First-principles data

CaNi₂As₂ [P4/nmm] by r2SCAN -> volume 16 Å³ per atom